Calculated properties

* zinc cobaltite (ZnCo2O4) (Fd-3m): vdW-DF-cx length of lattice vector a 8.063 angstrom; vs measured: a = 8.06 Å (spinel)
* Ba2MgSe3 (Pnma): r2SCAN+rVV10 and r2SCAN Froehlich coupling parameter of the electron polaron 1.84, Eb (electron polaron) 43 meV, electron polaron mass 0.65 mₑ, valence-band Fröhlich constant 2.60, hole-polaron binding energy Eb 63 meV, polaronic hole mass 1.7 mₑ
* Sr2MgZr3N6 (C2/m): r2SCAN meta-GGA (remark: doubtful) effective mass of electrons 0.33 mₑ
* Ca2TaN3 (Cmc21): r2SCAN meta-GGA (remark: signs depend on the cell's orientation) r23^ion -0.71 pm/V, r42^ion -0.69 pm/V, r33^ion -0.47 pm/V, r13^ion -0.53 pm/V, r51^ion -0.17 pm/V
* ordered Si0.5Sn0.5 (R-3m), ε_[0001] = +0.5%, uniaxial: r2SCAN meta-GGA mean atomic volume 27 Å3/atom
* Cr3Fe2Si2 (R3m): r2SCAN meta-GGA (remark: metallic, and in good metals electrons carry most of the heat) B/G 1.28, vl 6.91 km s⁻¹, transverse speed of sound 4.27 km s⁻¹, average sound velocity 4.71 km s⁻¹, T_Debye 626 K, minimum lattice thermal conductivity 1.7 W/(m·K)
* junction between Sr0.5Pb0.5TiO3 and SrTiO3, strained to Sr0.5Pb0.5TiO3 (001): a dielectric-dependent hybrid + SOC valence-band edge of Sr0.5Pb0.5TiO3 above that of SrTiO3 0.818 eV, computed bandgap of Sr0.5Pb0.5TiO3 2.560 eV, computed bandgap of SrTiO3 3.439 eV
* Ag2HgGeTeS3 (Cm): r2SCAN+rVV10 and r2SCAN (remark: signs depend on the cell's orientation) piezo coefficient d31 3.4 pC/N, piezo coefficient d32 -1.1 pC/N, piezo coefficient d33 0.1 pC/N, piezo coefficient d35 -0.6 pC/N